Crystal	Symmetry	Theory	Result
Pb2MgS3	P-3m1	PET-MAD-S 1.6 (machine-learned potential)	volume of the unit cell (12 atoms) 283.0 Å³
TaReS2Se2	P3m1	rVV10	volume of the unit cell 123.4 Å³; number of atoms in the cell 6
Ga4Al2As3P3	P3m1	HISS	volume of the unit cell 255.3 Å³; number of formula units Z 1
TaWS2Se2	Pm	PBE+D3(BJ)	volume of the unit cell (12 atoms) 232.7 Å³
Hf4NbC5	I4/m	DFT-HSE06	volume of the unit cell 243.0 Å³; number of atoms in the cell 20
CoIn6Bi2	P-62m	r2SCAN+rVV10	volume of the unit cell (9 atoms) 225.0 Å³; volume per atom 25.00 Å³
CoAl5	P-62m	DFT-PBEsol	volume of the unit cell (Z = 1) 85.74 Å³; volume per atom 14.29 Å³
W2Mo2S7Se	Pm	PBE+D3(BJ)	volume of the unit cell 212.0 Å³; number of atoms in the cell 12
La2InSn	P4/mmm	DFT-HSE06	volume of the unit cell 122.3 Å³; number of atoms in the cell 4; volume per atom 30.58 Å³
WTa6	I4/mmm	EAM (force field)	volume of the unit cell 246.8 Å³; number of formula units Z 2
YScIn2N4	Pmm2	DFT-PBEsol	volume of the unit cell (8 atoms) 101.3 Å³; volume per atom 12.67 Å³
Ni3AuIn2	P6/mmm	DFT-r2SCAN	volume of the unit cell (Z = 1) 99.91 Å³